[r2SCAN meta-GGA] ScPdPt (Cmcm, No. 63): colour CIELAB (L*) = 77, colour CIELAB (a*) = -2, colour CIELAB (b*) = -1, colour CIELAB (C*) = 3
[r2SCAN meta-GGA] HfRhPdGa (F-43m, No. 216): electrons per atom (filled shells, Hf 5d) = 2.8, band centre from the Fermi level (filled shells, Hf 5d) = -3.39 eV, electrons per atom (filled shells, Rh 4d) = 8.4, band centre from the Fermi level (filled shells, Rh 4d) = -2.94 eV, electrons per atom (filled shells, Pd 4d) = 9.2, band centre from the Fermi level (filled shells, Pd 4d) = -4.10 eV
[r²SCAN+rVV10] C7H6ClNO (P21/c): theoretical least direct gap = 3.18 eV
[r²SCAN+rVV10] Fm-3m Au(110) on R-3m RbSmS2(10-14) (remark: this method failed a lab check: work of separation): work of separation = 1.26 J/m²
[r²SCAN+rVV10] NaCdIrCl6 (P-31c, No. 163): electrons per atom (filled shells, Cd 4d) = 10, band centre from the valence band top (filled shells, Cd 4d) = -7.75 eV, electrons per atom (filled shells, Ir 5d) = 7.4, band centre from the valence band top (filled shells, Ir 5d) = -2.21 eV, electrons per atom (filled shells, Cl 3p) = 5.5, band centre from the valence band top (filled shells, Cl 3p) = -3.13 eV
[r2SCAN meta-GGA] titanium monosilicide (TiSi) (Cmcm, No. 63): volume = 14.8 Å³ per atom
[r²SCAN+rVV10] Ba3Pd4Bi2As2 (P-3m1, No. 164): field gradient Vzz (Bi) = -15.4 ×10²¹ V/m², field gradient's asymmetry (Bi) = 0.00, quadrupole coupling size (Bi) = 158 MHz, highest NQR line (Bi) = 26.3 MHz, field gradient Vzz (As) = -12.2 ×10²¹ V/m², field gradient's asymmetry (As) = 0.00
[r2SCAN meta-GGA] Zr2HfIn3 (P4/mmm, No. 123): density = 8.983 g/cm³, mean distance to the nearest neighbour = 3.125 Å, lattice constant a = 3.132 Å, lattice constant c = 13.29 Å, mean distance from the Zr site to its 12 nearest neighbours = 3.137 Å
[r2SCAN meta-GGA] LaPtRhGe2 (P4/nmm, No. 129): volume = 19.0 Å³ per atom
[r2SCAN meta-GGA] MnIn2 (P4/mmm, No. 123): volume = 22.6 Å³ per atom
[r2SCAN meta-GGA] calcium monoaluminate (CaAl2O4) (R-3m, No. 166): energy of formation = -3.13 eV per atom [measured: CaAl2O4 (P21/c): formation enthalpy -2326.3 kJ/mol (298.15 K)]
[r2SCAN meta-GGA] DyRu4B4 (I41/acd, No. 142): states at the Fermi level per eV per atom of its element (Dy 5d) = 0.54, states at the Fermi level per eV per atom of its element (Ru 4d) = 1.26, states at the Fermi level per eV per atom of its element (B 2p) = 0.22
[r2SCAN meta-GGA] Ag4SeF (P21/m): mean Bader charge (Ag) = 0.32 e, mean Bader charge (Se) = -0.51 e, mean Bader charge (F) = -0.75 e
[r²SCAN+SOC] AlZrBr7 (Pc): valence spin splitting = 100 meV, valence spin splitting coefficient α = 0.21 eV Å, conduction spin splitting = 43 meV, conduction spin splitting coefficient α = 0.18 eV Å
[r²SCAN+U] Sr4Ca4Mn5Fe3O24 (P1, No. 1): net moment = 0.38 μB per atom
[r2SCAN meta-GGA] Sc3PtC (Pm-3m): permittivity at 633 nm (ε1) = 3.4, permittivity at 633 nm (ε2) = 15